Simulation summary

* Ga<sub>2</sub>BiTe (I4<sub>1</sub>/amd): r²SCAN+rVV10 total spin moment 0.00 μB per formula unit
* ScCo<sub>2</sub>RhB (P4/mmm): r²SCAN magnetic moment 0.00 μB/formula unit
* Li<sub>2</sub>CdCoF<sub>6</sub> (R3): r²SCAN+U total magnetic moment 3.0 μB/formula unit
* LaNiB<sub>2</sub> (P4<sub>1</sub>): GGA-PBE total magnetic moment 0.00 μB/formula unit
* La2Hf3Te2 (I4/mmm): r²SCAN total spin moment 0.00 μB per formula unit
* SrPbTi<sub>2</sub>O<sub>6</sub> (R3): r²SCAN total magnetic moment per formula unit 0.00 μB
* ZrTi3As2 (I4/mmm): GGA-PBEsol net magnetic moment 0.00 μB/formula unit
* Cu<sub>2</sub>AuInBi<sub>2</sub> (Cmcm): r²SCAN+rVV10 total magnetic moment per formula unit 0.00 μB